Calculated properties

We ran r²SCAN on Pr3Si2O7Cl3 (space group P2_1) and found that its maximum thickness-shear electromechanical coupling coefficient k² is 3.4 %, its largest effective transverse piezoelectric coefficient of a clamped film is 0.27 C/m² and its maximum energy harvesting figure of merit is 0.64 GPa. We ran r²SCAN on TaCu2AgS4 (space group P-42m) and found that its maximum thickness-shear electromechanical coupling coefficient k² is 0.6 %, its largest effective transverse piezoelectric coefficient of a clamped film is 0.11 C/m² and its maximum energy harvesting figure of merit is 0.26 GPa. When sillenite-type Bi12SiO20 is calculated with r²SCAN, the maximum thickness-shear electromechanical coupling coefficient k² is 3.5 %, the largest effective transverse piezoelectric coefficient of a clamped film is 0.77 C/m² and the maximum energy harvesting figure of merit is 1.3 GPa. We ran r²SCAN on Ba3Sn2 (space group P43212) and found that its maximum thickness-shear electromechanical coupling coefficient k² is 0.2 %, its largest effective transverse piezoelectric coefficient of a clamped film is 0.17 C/m² and its maximum energy harvesting figure of merit is 0.12 GPa. When TiCr4CuSe8 (space group F-43m) is calculated with r2SCAN+U and HSE06, the maximum thickness-shear electromechanical coupling coefficient k² is 1.4 %, the largest effective transverse piezoelectric coefficient of a clamped film is 0.29 C/m² and the maximum energy harvesting figure of merit is 0.59 GPa. When YAgMgF6 (space group P42nm) is calculated with r²SCAN, the maximum thickness-shear electromechanical coupling coefficient k² is 0.5 %, the largest effective transverse piezoelectric coefficient of a clamped film is 0.13 C/m² and the maximum energy harvesting figure of merit is 0.3 GPa. When Ni2ZrMgSb2 (space group I-42d) is calculated with r²SCAN, the maximum thickness-shear electromechanical coupling coefficient k² is 0.1 %, the largest effective transverse piezoelectric coefficient of a clamped film is 0.16 C/m² and the maximum energy harvesting figure of merit is 0.12 GPa. When AlSiP (space group P3m1) is calculated with r²SCAN, the maximum thickness-shear electromechanical coupling coefficient k² is 0.0 %, the largest effective transverse piezoelectric coefficient of a clamped film is 0.03 C/m² and the maximum energy harvesting figure of merit is 0.01 GPa. When CdGeAsP (space group I2_12_12_1) is calculated with r²SCAN, the maximum thickness-shear electromechanical coupling coefficient k² is 0.1 %, the largest effective transverse piezoelectric coefficient of a clamped film is 0.12 C/m² and the maximum energy harvesting figure of merit is 0.1 GPa. When MgP2 (space group P43212) is calculated with r²SCAN, the maximum thickness-shear electromechanical coupling coefficient k² is 0.0 %, the largest effective transverse piezoelectric coefficient of a clamped film is 0.01 C/m² and the maximum energy harvesting figure of merit is 0 GPa. We ran r²SCAN on CdCu2SiS4 (space group Pmn2_1) and found that its maximum thickness-shear electromechanical coupling coefficient k² is 1.7 %, its largest effective transverse piezoelectric coefficient of a clamped film is 0.33 C/m² and its maximum energy harvesting figure of merit is 1.3 GPa.